Calculated properties

rhombohedral Sr2Zn7 (R-3m) by r2SCAN => real part of the dielectric function at 633 nm -13, imaginary part of the relative permittivity at 633 nm 15
rhombohedral Bi3ScO6(11-20) (R-3), terminated by Bi over O, from the bulk band edges by r2SCAN => surface ionization potential 4.85 eV
orthorhombic SnGe3O8 (Immm), tin-site antimony by r2SCAN with HSE06 band edges (remark: further charges may be stable) => ε(1+/0) − Ev 3.26 eV, donor ionization energy (1+/0) 0.02 eV
monoclinic RhAs2 (P2_1/c), evaluated at temperature T = 600 K by r2SCAN => phonon frequency at 50% of cumulative κ_lat (grain size 100 nm) 103 1/cm, phonon frequency at 90% of cumulative κ_lat (grain size 100 nm) 188 1/cm
Sr2YPdO6 (P21/c) by r2SCAN => B/G 2.39, longitudinal elastic wave velocity (vl) 6.28 km s⁻¹, shear wave velocity 3.25 km s⁻¹, average sound velocity 3.64 km s⁻¹, TD 453 K, lower limit of lattice thermal conductivity 1.2 W/m·K
orthorhombic HgBeSe2 (Pna2_1), evaluated at temperature T = 300 K by r2SCAN => lattice component of thermal conductivity (κl) 1.3 W/m·K, isotopically pure lattice thermal conductivity 1.3 W/m·K, lattice thermal conductivity at a crystallite size of 100 nm 0.78 W/m·K, lattice thermal diffusivity 0.77 mm²/s, volumetric heat capacity at constant volume 1.66 MJ/(m³ K), heat-capacity-weighted anharmonic linewidth-to-frequency ratio in percent 2.8
monoclinic Zr2Bi (C2/m) by r2SCAN => volume-normalized absorption cross section of a small nanosphere in water (400–700 nm) 11 μm²/μm³, volume-normalized absorption cross section of a small nanosphere in water (700–1350 nm) 3.7 μm²/μm³
rhombohedral Y2Au2Zn15 (R-3m) by r2SCAN => C11 174 GPa, C12 68.2 GPa, C13 60.4 GPa, C33 177 GPa, C44 39.3 GPa, C14 -4.2 GPa
GeNb2Te4 (P21/c) by r2SCAN+rVV10 shifted to the HSE06 gap => calculated E_onset − Eg 0.26 eV, energy at which direct absorption first reaches 10 per micrometre 0.73 eV, coefficient of direct absorption for 589 nm light 28 per μm, photovoltaic efficiency limit of a 0.5 μm film from direct optical transitions 2.5 %
Ti(0001)/fluorite-type ThO2(110) stack by r2SCAN+rVV10 (remark: this method failed a lab check: a work of adhesion's change between two substrates) => work of interfacial separation per unit area 1.87 J/m2, effective work of adhesion min(W_sep, 2γ_metal) 1.87 J/m2, Young contact angle θY 103 deg
Be2SiC2 (P42/nmc) by r2SCAN => calculated direct band gap 1.44 eV
2H-SnS2, evaluated at temperature T = 300 K by r2SCAN+rVV10 => median free path ℓ of the phonons that carry heat 64 nm, median velocity of the phonons responsible for heat conduction 3.1 km s⁻¹, median τ of heat-carrying phonons 18 ps
orthorhombic ZrNiP2 (Pnma) by HSE06 => calculated band gap 0.00 eV
hexagonal Ho2RhSi3 (P6_3/mmc) by r2SCAN (remark: metallic, and in good metals electrons carry most of the heat) => electronic thermal conductivity from the Wiedemann–Franz law at 300 K 22 W/m·K, B/G 1.48, longitudinal elastic wave velocity (vl) 5.37 km s⁻¹, shear wave velocity 3.20 km s⁻¹, average sound velocity 3.54 km s⁻¹, TD 397 K, lower limit of lattice thermal conductivity 0.93 W/m·K
cubic MnNiRhGa (F-43m) by r2SCAN => magnetic polarization J 1.12 T, electron spin polarisation at εF 39 %
tetragonal PtVO4 (I4_1md) by r2SCAN and HSE06 => position of the strongest infrared absorption band 203 1/cm, band strength A of the most intense IR absorption 1120 km/mol, sum of IR intensities 7471 km/mol, highest polar longitudinal optical phonon frequency 771 1/cm
skippenite (Bi2TeSe2) (R-3m), self-trapped hole by r2SCAN+rVV10 (remark: no self-trapped carrier was found) => E_trap 0.00 eV
Ag6AsCl12 (R-3) by r2SCAN+rVV10 => nearest-neighbour Ag–Cl distance 2.48 angstrom, nearest-neighbour As–Cl distance 2.48 angstrom
tetragonal Sr2LaZn (P4mm) by r2SCAN => lanthanum site moment 0.24 μ_B
rhombohedral CdAlAsSe (R3m), interstitial hydrogen, Δμ at the growth limit of lowest defect ΔHf by r2SCAN+rVV10 with HSE06 band edges => formation energy at the VBM for charge state +1 0.61 eV, formation energy at the VBM for charge state 0 2.54 eV, formation energy at the VBM for charge state -1 3.17 eV
glassy Al20La20O60, aluminum-site phosphorus, site-averaged by HSE06 (remark: this method failed its lab check; a learned potential made the glass; only 2 of 6 sites gave a value) => Anderson effective correlation energy U for the +1 charge state -2.46 eV, Anderson effective correlation energy U for the 0 charge state 2.60 eV
orthorhombic CaGa2S4(001) (Fddd), terminated by half a layer of Ca over S, Ga2S2, S and Ca, from the bulk band edges by HSE06 => surface ionization potential 5.47 eV
monoclinic Sr5SnTe6 (C2/m) by r2SCAN+rVV10 shifted to the HSE06 gap => calculated E_onset − Eg 0.45 eV, energy at which direct absorption first reaches 10 per micrometre 3.28 eV, coefficient of direct absorption for 589 nm light 0.00 per μm, photovoltaic efficiency limit of a 0.5 μm film from direct optical transitions 5.1 %
hexagonal WMoSe4 (P-6m2), selenium-on-tungsten antisite, Δμ at the growth limit of lowest defect ΔHf by r2SCAN+rVV10 with HSE06 band edges (remark: further charges may be stable) => formation energy ΔEf with the Fermi level at the center of the bandgap 3.03 eV
Y3Mg3C (Fd-3m) by r2SCAN => lightness in the CIE L*a*b* color space 79, a* 3, b* coordinate in CIELAB colour space 6, chroma in the CIE L*a*b* colour space 7
tetragonal TiRh3Ga2 (P4/mmm) by r2SCAN => nearest-neighbour Rh–Ga distance 2.59 angstrom, nearest-neighbour Ti–Rh distance 2.70 angstrom
Ca2Cu3Ga6 (P-62m) by r2SCAN => imaginary part of the interband dielectric function at 3 eV 11, imaginary part of the interband dielectric function at 5 eV 5.2
orthorhombic K5NpF9 (Cmc2_1) by r2SCAN+U => nearest-neighbour Np–F distance 2.23 angstrom, nearest-neighbour K–F distance 2.58 angstrom
orthorhombic TiWN (Imma) by r2SCAN+SOC => density of states N(E) averaged over approximately EF ± 0.2 eV 0.485 states/eV per atom
BaPdPtSb2 (I4/mmm) by PBEsol + SOC => plasma frequency ωp 3.1 eV, root-mean-square Fermi velocity 0.47 ×10⁶ m/s, Fermi-level density of states g(EF) summed over spin 0.39 per eV per atom, electron–phonon coupling constant λ 0.50, transport electron-phonon coupling constant 0.48, phonon energy ħω where cumulative λtr(ω) reaches λtr/2 9.2 meV
cubic TaRhNi4 (F-43m), neutral tantalum-on-nickel antisite, supercell size: 24 atoms by PBEsol => density of states N(E) averaged over approximately EF ± 0.4 eV 0.927 states/eV per atom
tetragonal AgAlGeO4 (I-4) by r2SCAN => one-dimensional r.m.s. amplitude of vibration of silver atoms at 0 K 0.049 angstrom, one-dimensional r.m.s. amplitude of vibration of aluminum atoms at 0 K 0.045 angstrom, one-dimensional r.m.s. amplitude of vibration of germanium atoms at 0 K 0.038 angstrom, one-dimensional r.m.s. amplitude of vibration of oxygen atoms at 0 K 0.060 angstrom